First-principles data

1. orthorhombic AsZn (Pbca, no. 61), temperature: 900, bands: hse06, carriers: holes, doping: 19: strained cells' levels (r2SCAN, without spin-orbit coupling) deformation potential constant for holes 2.1 eV
2. Pb3CdSe4 (R-3m): strained cells' levels (r2SCAN, without spin-orbit coupling) deformation potential constant for holes 3.6 eV